Simulation summary

Rb3PbGe2Cl9 [P-3m1, trigonal]
functional: r2SCAN+rVV10
Rb 4p electron count per atom (filled states): 6.0
centroid of the occupied Rb 4p PDOS (E_VBM = 0): -11.70 eV
Pb 6s electron count per atom (filled states): 1.9
centroid of the occupied Pb 6s PDOS (E_VBM = 0): -7.84 eV
Pb 6p electron count per atom (filled states): 1.4
Ge 4s electron count per atom (filled states): 1.9

MnCo5Ga4 [P4/mmm]
functional: DFT-r2SCAN
Ga 4p electron count per atom (filled states): 2.4
DOS-weighted average of E − E_F over occupied Ga 4p states: -4.42 eV

CeIr3B2 [P6/mmm, hexagonal]
functional: DFT-r2SCAN
Ce 5d electron count per atom (filled states): 2.3
DOS-weighted average of E − E_F over occupied Ce 5d states: -3.26 eV
Ce 4f electron count per atom (filled states): 1.1
DOS-weighted average of E − E_F over occupied Ce 4f states: -0.89 eV
Ir 5d electron count per atom (filled states): 7.8
DOS-weighted average of E − E_F over occupied Ir 5d states: -3.90 eV

Y5Cu2Al [I4/mcm, tetragonal]
functional: DFT-r2SCAN
Y 4d electron count per atom (filled states): 2.1
DOS-weighted average of E − E_F over occupied Y 4d states: -1.45 eV
Cu 3d electron count per atom (filled states): 9.7
DOS-weighted average of E − E_F over occupied Cu 3d states: -3.32 eV
Al 3p electron count per atom (filled states): 2.6
DOS-weighted average of E − E_F over occupied Al 3p states: -1.45 eV

V12NiSn3 [Pmmm, orthorhombic]
functional: DFT-r2SCAN
V 3d electron count per atom (filled states): 4.0
DOS-weighted average of E − E_F over occupied V 3d states: -1.56 eV
Ni 3d electron count per atom (filled states): 8.7
DOS-weighted average of E − E_F over occupied Ni 3d states: -2.27 eV
Sn 5s electron count per atom (filled states): 1.3
DOS-weighted average of E − E_F over occupied Sn 5s states: -8.69 eV

Sc2Ni2Rh4B [I4/mmm, tetragonal]
functional: DFT-r2SCAN
B 2p electron count per atom (filled states): 2.5
DOS-weighted average of E − E_F over occupied B 2p states: -4.59 eV

BaCo2Ga6Al3 [P6/mmm, hexagonal]
functional: DFT-r2SCAN
Ga 4p electron count per atom (filled states): 2.3
DOS-weighted average of E − E_F over occupied Ga 4p states: -3.56 eV
Al 3p electron count per atom (filled states): 2.0
DOS-weighted average of E − E_F over occupied Al 3p states: -4.41 eV

NZP-type RbZr2(AsO4)3
functional: DFT-r2SCAN
As 4p electron count per atom (filled states): 1.1
centroid of the occupied As 4p PDOS (E_VBM = 0): -4.50 eV
O 2p electron count per atom (filled states): 5.0
centroid of the occupied O 2p PDOS (E_VBM = 0): -2.06 eV